formula & space group & method & magnetization M [μ_B/atom] \\
\hline
cesium selenide CsSe & Immm & DFT-r2SCAN & 0.00 \\